Calculated properties

Task: estimate the r2SCAN+rVV10 result for Cs2MgCdBr6 in R-3m.
Answer: conduction-band effective mass 0.43 m₀

Q: What does r2SCAN with HSE06 band edges give for a missing Au atom in fischesserite Ag3AuSe2 (at the allowed chemical potentials that minimize its formation energy)?
A: The charge-state 0 formation energy (EF at the VB maximum) is 1.09 eV and the charge-state -1 formation energy (EF at the VB maximum) is 1.13 eV.

Q: What does r²SCAN give for Ba2Zn4InSn3 in P-4m2, No. 115?
A: The average interband ε₂ between 800 and 2500 nm is 21.

Task: estimate the r²SCAN result for Sc2HfNiIr2Al3 in Amm2 (remark: metallic, and in good metals electrons carry most of the heat).
Answer: bulk-to-shear modulus ratio 3.50, vl 4.79 km/s, transverse sound velocity 2.18 km/s, average speed of sound 2.46 km/s, Debye temperature TD 287 K and lower limit of lattice thermal conductivity 0.78 W m⁻¹ K⁻¹

Task: estimate the r²SCAN result for GaAmTeO6 in P-31c.
Answer: E_above_hull 0.0 meV/atom, cohesive energy per atom 4.77 eV per atom, mass density 7.65 g/cc and energy of formation including the spin-orbit interaction -2.057 eV per atom

Q: What does HSE give for Cs2SrThSe4 in P2/m, No. 10?
A: The calculated band gap is 2.6 eV.

Q: What does GGA-PBEsol give for half-Heusler MgCuSb?
A: The modulus of elasticity in shear is 41 GPa and the elastic modulus is 103 GPa.

Q: What does r2SCAN+rVV10 give for K2NaInCl6 in P21/c, No. 14?
A: The rms atomic displacement of potassium per Cartesian direction at 0 K is 0.071 Å, the rms atomic displacement of sodium per Cartesian direction at 0 K is 0.072 Å, the rms atomic displacement of indium per Cartesian direction at 0 K is 0.042 Å and the rms atomic displacement of chlorine per Cartesian direction at 0 K is 0.066 Å.